First-principles data

Crystal & Symmetry & Method & Remark & Result \\
\hline
ZnRh2O4 & Fd-3m & r²SCAN+rVV10 & - & elongation of the Wulff polyhedron 1; Wulff shape flatness 1; average surface energy of the equilibrium crystal shape 2.069 J m⁻²; 5 nm particle formation energy -1.002 eV atom⁻¹ \\
orthorhombic La$_{6}$GeSb$_{2}$ & Amm2 & r²SCAN+rVV10 & - & elongation of the Wulff polyhedron 1.11; Wulff shape flatness 1.043; Wulff area ratio A$_{hkl}$/A$_{total}$ for the dominant form 30 %; average surface energy of the equilibrium crystal shape 0.94 J m⁻²; 5 nm particle formation energy -0.733 eV atom⁻¹; equilibrium morphology sphericity 0.95 \\
monoclinic CuTa$_{2}$Te$_{4}$ & Pm & r²SCAN+rVV10 & with most of the surface rearranged & elongation of the Wulff polyhedron 1.03; Wulff shape flatness 1.281; Wulff area ratio A$_{hkl}$/A$_{total}$ for the dominant form 38 %; average surface energy of the equilibrium crystal shape 0.53 J m⁻²; 5 nm particle formation energy -0.231 eV atom⁻¹; equilibrium morphology sphericity 0.87 \\
hexagonal Nb$_{3}$S$_{4}$ & P6$_{3}$/m & r²SCAN+rVV10 & - & elongation of the Wulff polyhedron 1.18; Wulff shape flatness 1; Wulff area ratio A$_{hkl}$/A$_{total}$ for the dominant form 54 %; average surface energy of the equilibrium crystal shape 1.04 J m⁻²; 5 nm particle formation energy -1.154 eV atom⁻¹; equilibrium morphology sphericity 0.94 \\